Computed values

Task: estimate the DFT (r2SCAN) result for Ba2MgGa2P4 in C2/m.
Answer: absolute value of the nuclear quadrupole coupling constant of magnesium 14.4 MHz, maximum magnesium nuclear quadrupole resonance (NQR) frequency 4.33 MHz, principal component of the electric field gradient at the gallium site -5.92 ×10²¹ V/m², asymmetry parameter of the electric field gradient at Ga 0.90, absolute value of the nuclear quadrupole coupling constant of gallium 24.5 MHz and maximum gallium nuclear quadrupole resonance (NQR) frequency 13.8 MHz

Task: estimate the DFT (r2SCAN) result for InLaS2 in R-3m, rhombohedral (+1.5% biaxial strain parallel to (0001)).
Answer: V/N 29.5 Å³ per atom